crystal; space group; method; remark; result
rhombohedral In4ZnP4Se; R3m; r2SCAN; -; unit cell volume (hexagonal axes, Z = 3) 757.2 Å³
tetragonal strontium orthogermanate; I4/mmm; r2SCAN; -; "cell volume 182.6 Å³; number of formula units Z 2; volume per atom 13.04 Å³"
orthorhombic BiCuSCl2; Cmcm; LDA; -; volume of the conventional unit cell (Z = 4) 407.1 Å³
tetragonal Al2PSb; P-4m2; PBE+D3(BJ); -; "cell volume 97.19 Å³; number of formula units Z 1"
monoclinic AlYTe2; Pm; r2SCAN; doubtful: this method may have relaxed the cell to another structure than the given one; "volume of the unit cell 107.5 Å³; number of formula units Z 1"
rhombohedral Ga2Co4MnV; R-3m; r2SCAN; -; unit cell volume (hexagonal axes, Z = 3) 281.0 Å³
MoFe4; I4/mmm; PET-OMat-S (machine-learned potential); -; cell volume V (10 atoms) 123.2 Å³
orthorhombic In3Mg2Sc; Cmmm; r2SCAN; -; conventional cell volume (Z = 2) 265.0 Å³
Rb5PI2; P4/mmm; PET-MAD-S 1.6 (machine-learned potential); doubtful: it relaxed to a cell whose proportions differ from the given one's by over 8%; "unit-cell volume (Z = 1) 461.3 Å³; volume per atom 57.67 Å³"
tetragonal ordered PdIn0.5Ga0.5Sn; P-4m2; PET-OMat-S (machine-learned potential); -; unit-cell volume (6 atoms) 131.5 Å³
tetragonal CuAg2Mg; I4/mmm; LDA; -; "unit cell volume 120.3 Å³; number of formula units Z 2; volume per atom 15.03 Å³"
monoclinic RuLu2O5; C2/c; r2SCAN; -; "conventional cell volume 392.3 Å³; number of formula units Z 4"
trigonal Sn2NiInPd; P3m1; SevenNet-0 (machine-learned potential); -; "volume of the unit cell (Z = 1) 99.65 Å³; volume per atom 19.93 Å³"
KSbO3; Fd-3m; r²SCAN+rVV10; -; "volume of the conventional unit cell 1146 Å³; number of atoms in the cell 80"
orthorhombic SnAl2Zr; Pmm2; PET-OMat-S (machine-learned potential); -; "volume of the conventional unit cell 81.48 Å³; number of formula units Z 1"
rock-salt mercury monoxide; -; LDA; -; "volume of the unit cell 108.9 Å³; number of formula units Z 4; volume per atom 13.61 Å³"